{"compound": "PuMgSbI", "space_group": "R3̄m, #166", "method": "r2SCAN+rVV10", "unit cell volume (hexagonal axes, 24 atoms) [Å³]": 801.1}
{"compound": "Y₂(SO₄)₃", "space_group": "R3̄c, #167", "method": "DFT-r2SCAN", "volume of the unit cell (hexagonal axes) [Å³]": 1745, "number of formula units Z": 6}